LiRh4In3 (I4/mmm, #139) by r²SCAN => mean Bader effective charge QB of Li 0.86 e, mean Bader effective charge QB of Rh -0.70 e, mean Bader effective charge QB of In 0.64 e
Ru2Te (P63/mmc, #194) by GGA-PBEsol => bulk modulus B0 193 GPa